Computed values

(011) Ba3CaSi2 surface (#72), top layer Si, then Ba, from the bulk band edges
functional: HSE06
surface EA: 2.5 eV

AlNi3Si2 (#164)
functional: r2SCAN
aluminum electric field gradient (V_zz): -0.64 ×10²¹ V/m²
Al quadrupolar asymmetry parameter η_Q: 0.00
magnitude of the Al quadrupole coupling constant: 2.25 MHz
highest ν_NQR(Al): 0.676 MHz
silicon electric field gradient (V_zz): 0.85 ×10²¹ V/m²
Si quadrupolar asymmetry parameter η_Q: 0.00